Simulation summary

triclinic C₂₂H₃₂N₆O₆ (P1̄) / r²SCAN+rVV10 / energy above hull 169 meV/atom / cohesive energy 4.67 eV/atom / density 1.46 g/cm³
tetragonal cesium thallium trichloride (CsTlCl₃) (I4/m) / r²SCAN+rVV10 / energy above hull 13 meV/atom / cohesive energy 3.03 eV/atom / density 4.40 g/cm³ / formation energy with spin-orbit coupling -1.595 eV/atom
monoclinic LiPdPaTe₃ (P2₁/m) / r²SCAN+rVV10 / energy above hull 6 meV/atom / cohesive energy 4.32 eV/atom / density 7.82 g/cm³ / formation energy with spin-orbit coupling -0.927 eV/atom
rhombohedral Li₂AgPuCl₆ (R3) / r2SCAN / energy above hull 32 meV/atom / cohesive energy 3.61 eV/atom / density 4.13 g/cm³ / formation energy with spin-orbit coupling -1.897 eV/atom
cubic Fr₂NaCmF₆ (Fm3̄m) / r2SCAN / energy above hull 0.0 meV/atom / density 6.94 g/cm³ / net moment 7 μB per formula unit / formation energy with spin-orbit coupling -3.423 eV/atom
tetragonal dipotassium hexafluorostannate (K₂SnF₆) (P4₂/mnm) / r2SCAN / energy above hull 17 meV/atom / cohesive energy 4.11 eV/atom / density 3.02 g/cm³ / formation energy with spin-orbit coupling -2.969 eV/atom
TiNiIrAl (F-43m) / r2SCAN / energy above hull 0.0 meV/atom / cohesive energy 5.89 eV/atom / density 10.01 g/cm³ / formation energy with spin-orbit coupling -0.868 eV/atom
orthorhombic Na₄CaCl₆ (Cmcm) / r2SCAN / energy above hull 18 meV/atom / cohesive energy 3.54 eV/atom / density 2.27 g/cm³
RaMn(PO4)F2 (P21/c) / r²SCAN+U / energy above hull 0.0 meV/atom / density 5.59 g/cm³ / formation energy with spin-orbit coupling -2.961 eV/atom
monoclinic Cs₂Li₂CdF₆ (C2/m) / r2SCAN / energy above hull 64 meV/atom / cohesive energy 3.85 eV/atom / density 4.41 g/cm³
orthorhombic calcium hydrogen difluoride (Ca(HF₂)₂) (Fddd) / r2SCAN / energy above hull 0.0 meV/atom / density 2.66 g/cm³ [measured: Ca(HF2)2 (phase not stated): density 2.613 g/cm³]
monoclinic K₃Np₂PuS₆ (C2/m) / r²SCAN+rVV10 / energy above hull 0.0 meV/atom / cohesive energy 4.86 eV/atom / density 5.29 g/cm³ / formation energy with spin-orbit coupling -1.919 eV/atom
orthorhombic RbK₃S₂ (Pmc2₁) / r²SCAN+rVV10 / energy above hull 6 meV/atom / cohesive energy 2.89 eV/atom / density 2.40 g/cm³
orthorhombic Li₅VO(PO₄)₂ (Ibam) / r²SCAN+U / energy above hull 50 meV/atom / density 2.92 g/cm³
NH4Al(BH4)4 (Fddd) / r²SCAN+rVV10 / energy above hull 6 meV/atom / cohesive energy 3.27 eV/atom / density 0.80 g/cm³
orthorhombic FrCeCdSe₃ (Cmcm) / r²SCAN+rVV10 / energy above hull 0.0 meV/atom / density 5.86 g/cm³ / formation energy with spin-orbit coupling -1.589 eV/atom
Mg30CoHfO32 (P4/mmm) / r²SCAN+U / energy above hull 92 meV/atom / density 4.06 g/cm³ / formation energy with spin-orbit coupling -2.947 eV/atom
triclinic CoFeF₆ (P1̄) / r²SCAN+U / energy above hull 2 meV/atom / density 3.84 g/cm³
monoclinic barium gadolinium fluoride (BaGdF₅) (C2/c) / r2SCAN / energy above hull 0.0 meV/atom / cohesive energy 5.83 eV/atom / density 6.01 g/cm³
monoclinic Be₂BrCl₃ (Cm) / r²SCAN+rVV10 / energy above hull 14 meV/atom / cohesive energy 3.75 eV/atom / density 2.46 g/cm³
Li3CmTe3 (R-3) / r²SCAN+rVV10 / energy above hull 25 meV/atom / cohesive energy 3.66 eV/atom / density 5.50 g/cm³ / net moment 0.00 μB per formula unit / formation energy with spin-orbit coupling -1.283 eV/atom
Np2H2BrCl3 (Pm) / r²SCAN+rVV10 / energy above hull 0.0 meV/atom / cohesive energy 4.30 eV/atom / density 6.30 g/cm³ / formation energy with spin-orbit coupling -1.751 eV/atom
rhombohedral Pb₂VBr₆ (R3̄) / r²SCAN+U+rVV10 / energy above hull 47 meV/atom / density 5.58 g/cm³ / formation energy with spin-orbit coupling -0.996 eV/atom
monoclinic MgAs₄ (P2₁/c) / r2SCAN / energy above hull 0.0 meV/atom / cohesive energy 2.94 eV/atom / density 4.59 g/cm³ [measured: MgAs4 (P41212): density 4.62 g/cm³]
monoclinic Ag₃MgF₇ (C2/m) / r2SCAN / energy above hull 74 meV/atom / cohesive energy 3.41 eV/atom / density 5.44 g/cm³
Ba3FeO5 (Pnma) / r2SCAN / energy above hull 14 meV/atom / cohesive energy 5.29 eV/atom / density 5.77 g/cm³
Cs2H2Po (C2/c) / r²SCAN+rVV10 / energy above hull 0.0 meV/atom / cohesive energy 2.43 eV/atom / density 4.36 g/cm³ / formation energy with spin-orbit coupling -0.654 eV/atom
triclinic PdS₆Br₂ (P1̄) / r²SCAN+rVV10 / energy above hull 10 meV/atom / cohesive energy 3.01 eV/atom / density 3.58 g/cm³
triclinic SrSb₂F₁₂ (P1̄) / r²SCAN+rVV10 / energy above hull 0.0 meV/atom / cohesive energy 4.12 eV/atom / density 4.73 g/cm³ / formation energy with spin-orbit coupling -2.906 eV/atom
rhombohedral Cs₂LiAg₃F₁₂ (R3̄) / r2SCAN / energy above hull 0.0 meV/atom / cohesive energy 3.16 eV/atom / density 4.59 g/cm³
rhombohedral AcInTe₂ (R3̄m) / r²SCAN+rVV10 / energy above hull 95 meV/atom / cohesive energy 4.09 eV/atom / density 6.34 g/cm³ / formation energy with spin-orbit coupling -1.207 eV/atom
orthorhombic Ra₂PbSe₃ (Immm) / r²SCAN+rVV10 / energy above hull 35 meV/atom / cohesive energy 4.11 eV/atom / density 6.92 g/cm³ / formation energy with spin-orbit coupling -1.651 eV/atom